Task: estimate the rev-vdW-DF2 result for CaThSe3 (calcium thorium selenide) in No. 148.
Answer: mass density 5.45 g/cm3 and energy above the convex hull of competing phases 120 meV per atom

Task: estimate the r²SCAN result for Hf3Ta2Si3N in No. 193.
Answer: mass density 12.00 g/cm3, cohesive energy of the solid 7.06 eV/atom and density of states at the Fermi level 0.49 per eV per atom